{"formula": "AgCu", "sg": "P4/nmm", "xc": "DFT-HSE06", "remark": "doubtful: it includes the strain energy of another functional's geometry", "formation energy [eV atom⁻¹]": 0.04}
{"formula": "Al₂GaSe₃", "sg": "C2/m", "xc": "PET-OMAD-S+D3(BJ) (machine-learned potential)", "formation energy [eV atom⁻¹]": -0.57}
{"formula": "TiTaNb₆", "sg": "Amm2", "xc": "DFT-HSE06", "formation energy [eV atom⁻¹]": 0.02}
{"formula": "C12H8CuN2O4", "sg": "C2/c", "xc": "r²SCAN+rVV10", "formation energy [eV atom⁻¹]": -0.28}